| Formula | Symmetry | System | measured | Functional | Remark | Result |
|---|---|---|---|---|---|---|
| Rb₂Ac₂USe₆ | C2/m | - | - | r2SCAN+rVV10 | - | volume 37 A^3/atom |
| DyBi₂O₄I | P4/mmm | 600 K | - | r2SCAN | - | cutoff frequency for 50% of the phonon heat transport in 100 nm grains 72 cm-1; cutoff frequency for 90% of the phonon heat transport in 100 nm grains 318 cm-1 |
| tI32-BaGe₃ | - | - | - | r2SCAN | - | reflectance at 450 nm 53 %; reflectance at 550 nm 58 %; reflectance at 633 nm 59 %; reflectance at 650 nm 60 % |
| Sr₃Sc₂MoO₉ | C2/m | - | - | r2SCAN | - | energy above the hull (EAH) 0.0 meV/atom; cohesive energy (E_coh) 6.21 eV atom⁻¹; crystal density 5.04 g/cm³ |
| W₃Al₄ | I4/mmm | - | - | r2SCAN | - | DOS near E_F (about ±0.2 eV) 0.592 states/eV per atom; G_VRH 89.02 GPa; E_Hill 229.3 GPa; c11 237.1 GPa; c12 168.6 GPa; c13 130.1 GPa |
| β-Ga₂O₃ | C2/m | Cl substituting for O neighboring Sn substituting for Ga | - | r2SCAN | - | lowest energy found at a separation of 3.53 Å relative to the nearest-neighbor pair (charge state +2) -0.54 eV; lowest energy found at a separation of 3.65 Å relative to the nearest-neighbor pair (charge state +2) -0.60 eV; lowest energy found at a separation of 4.4 Å relative to the nearest-neighbor pair (charge state +2) -0.45 eV |
| In2Se | Fmm2 | at 1.5 GPa | - | TM | doubtful: it relaxed to a cell whose proportions differ from the given one's by over 8% | volume 24 A^3/atom |
| ScSbO₄ | I4₁md | - | - | r2SCAN | - | volume 12 A^3/atom |
| C₁₆H₂₀Cl₂CuN₈O₆ | P1̄ | - | - | r2SCAN+rVV10 | - | energy above the hull (EAH) 189 meV/atom; cohesive energy (E_coh) 4.74 eV atom⁻¹; crystal density 1.90 g/cm³ |
| monoclinic CaGa₂O₄ | - | Cr substituting for Ga, 4e site, x = 0.24, y = 0.06, z = 0.37, in the growth limit that most favours the defect | - | r2SCAN with HSE06 band edges | - | E_form (E_F at midgap) 0.56 eV |
| BePb3STe3 | R3m | - | - | PBEsol | doubtful | static ε_r 19 |
| La₂ScVS₆ | P2₁/c | - | - | HSE06 | - | calculated minimum direct band gap 1.60 eV |
| Ag(100) (Fm3̄m)/Y₃Al₅O₁₂(110) (Ia3̄d) junction | - | - | - | r2SCAN+rVV10 | - | minimum atom–atom distance between film and substrate 2.25 Å |
| Ag5S | Cmmm | - | - | r2SCAN | - | CIE L* 77; CIE 1976 a* coordinate -1; b* 4; chroma in the CIE L*a*b* colour space 5 |
| Rb2Na3ReO6 | C2/m | interstitial Na | - | r2SCAN with HSE06 band edges | further charges may be stable | (+/0) level relative to the valence band maximum 2.47 eV; (+/0) level's depth below the conduction band minimum 1.07 eV |
| La₄Ga₂Sn₅ | P2/m | - | - | r2SCAN | - | interband part of Im ε(ω) at a photon energy of 3 eV 15; interband part of Im ε(ω) at a photon energy of 5 eV 8.0 |
| ordered Sc₀.₁₂₅Al₀.₇₅Ga₀.₁₂₅N | P3m1 | - | - | r2SCAN | - | E_onset (α = 10 μm⁻¹) 4.360 eV; power reflection coefficient at 589 nm 14.45 %; refractive index at 589 nm 2.227; 589 nm extinction coefficient 0.000; refractive index at 193 nm 2.729; 193 nm extinction coefficient 0.738 |
| C₁₄H₁₀Al₂Cl₄O₄ | P1̄ | - | - | LDA | doubtful: it includes the strain energy of another functional's geometry | formation enthalpy -0.7 eV atom⁻¹ |
| CrSb(0001) (P6₃/mmc)/BaSiO₃(001) (P2₁2₁2₁) junction | - | - | - | r2SCAN+rVV10 | this method failed a lab check: work of separation | interface separation energy 0.93 J m⁻² |
| SrMgZnF6 | P-31c | Er on Sr's site | - | r2SCAN with HSE06 band edges | 4f levels left out | (+/0) level relative to the valence band maximum 6.32 eV; (+/0) level's depth below the conduction band minimum 1.54 eV |
| Li₂CuNiF₆ | P2₁/c | - | - | r2SCAN+U | - | m*_DOS (electrons) 15 m_0; effective density of states in the conduction band at 300 K 1.5e+21 cm⁻³; CB1–CB2 separation within the CBM spin channel 2.59 eV; density-of-states mass m_d* for holes 26 m_0; hole effective density of states (Nv) at 300 K 3.4e+21 cm⁻³; valence-band separation E_v1 − E_v2 within the VBM spin channel 0.52 eV |
| SbPO4 | Pnma | - | - | r2SCAN+rVV10 | - | volume 13 A^3/atom |
| ordered In₂.₅Ga₀.₅Te₄ | I4̄ | uniaxial strain ε = +3% along [001] | - | HSE06 | - | calculated electronic band gap 0.0 eV |
| MgSO₄·5H₂O | P1̄ | - | - | r2SCAN + spin-orbit coupling | - | E_g (r2SCAN+SOC) 6.16 eV |
| CeIrPt | Imma | - | - | SevenNet-l3i5 (machine-learned potential) | - | formation enthalpy -0.9 eV atom⁻¹ |
| Ra2AgCl6 | P21/c | - | - | r2SCAN+rVV10 | - | EFG tensor eigenvalue V_zz for Ag -7.65 ×10²¹ V/m²; silver electric field gradient (EFG) asymmetry parameter 0.04; EFG tensor eigenvalue V_zz for Ra 9.41 ×10²¹ V/m²; radium electric field gradient (EFG) asymmetry parameter 0.67 |
| MnNiPd₂ | P4/mmm | - | - | r2SCAN | - | interband part of Im ε(ω) at a photon energy of 0.5 eV 26; interband part of Im ε(ω) at a photon energy of 0.75 eV 34; interband part of Im ε(ω) at a photon energy of 1 eV 29; interband part of Im ε(ω) at a photon energy of 1.25 eV 21; interband part of Im ε(ω) at a photon energy of 1.5 eV 20; interband part of Im ε(ω) at a photon energy of 2 eV 21 |
| BaAmO₃ | C2/c | - | - | r2SCAN | - | EFG tensor eigenvalue V_zz for Ba -6.29 ×10²¹ V/m²; barium electric field gradient (EFG) asymmetry parameter 0.94; absolute value of the nuclear quadrupole coupling constant of barium 35.9 MHz; highest NQR transition frequency for Ba 20.4 MHz |
| Ag5Zn8 | I-43m | - | - | r2SCAN | - | interband part of Im ε(ω) at a photon energy of 0.5 eV 23; interband part of Im ε(ω) at a photon energy of 0.75 eV 27; interband part of Im ε(ω) at a photon energy of 1 eV 48; interband part of Im ε(ω) at a photon energy of 1.25 eV 79; interband part of Im ε(ω) at a photon energy of 1.5 eV 53; interband part of Im ε(ω) at a photon energy of 2 eV 28 |
| Cu₃Sn | P6₃/mmc | biaxially strained by -1.5% in the (112̄0) plane | - | PBEsol | without LO-TO splitting | highest optical phonon frequency at Γ 241 cm-1 |
| CeNpO₂Te | I4mm | - | - | HSE06 | - | calculated electronic band gap 2.3 eV |
| spinel FeCr₂O₄ | - | - | bulk modulus 197 GPa (chromite) | RPBE | - | incompressibility 163 GPa |